Computed values

Compound; Space group; Method; Result
HfZrAgAu; P4mm; DFT (r2SCAN); "electric field gradient asymmetry η at the hafnium nucleus 0.00; principal EFG component V_zz at the Zr site 4.78 ×10²¹ V/m²; electric field gradient asymmetry η at the zirconium nucleus 0.00"
Ca2IrPdSn4; Amm2, orthorhombic; DFT (r2SCAN); "electric field gradient asymmetry η at the palladium nucleus 0.96; magnitude of e²qQ/h at the Pd site 29.9 MHz; highest ν_NQR(Pd) 7.98 MHz"
CaSc2Zn6; P6/mmm, hexagonal; DFT (r2SCAN); "electric field gradient asymmetry η at the zinc nucleus 0.11; magnitude of e²qQ/h at the Zn site 23.3 MHz; highest ν_NQR(Zn) 6.96 MHz"
MnPt6Sb; P4/mmm, tetragonal; DFT (r2SCAN); "electric field gradient asymmetry η at the manganese nucleus 0.00; magnitude of e²qQ/h at the Mn site 1.44 MHz; highest ν_NQR(Mn) 0.431 MHz; principal EFG component V_zz at the Sb site 2.58 ×10²¹ V/m²; electric field gradient asymmetry η at the antimony nucleus 0.00"
HfAu4Zn2; R-3m; DFT (r2SCAN); "electric field gradient asymmetry η at the hafnium nucleus 0.00; principal EFG component V_zz at the Zn site 4.46 ×10²¹ V/m²; electric field gradient asymmetry η at the zinc nucleus 0.00"
MgZrRh2; P4/mmm, tetragonal; DFT (r2SCAN); electric field gradient asymmetry η at the rhodium nucleus 0.02
LiSc2MgHg4; R-3m; DFT (r2SCAN); "electric field gradient asymmetry η at the magnesium nucleus 0.00; magnitude of e²qQ/h at the Mg site 0.375 MHz; highest ν_NQR(Mg) 0.112 MHz"
AgBi2S4; Fd-3m; r²SCAN+rVV10; "electric field gradient asymmetry η at the sulfur nucleus 0.00; magnitude of e²qQ/h at the S site 6.39 MHz; highest ν_NQR(S) 3.20 MHz"